{"formula": "rhombohedral Ti3Se", "sg": "R-3c, no. 167", "xc": "r2SCAN", "unit cell volume (hexagonal axes, Z = 6) [Å³]": 448.2}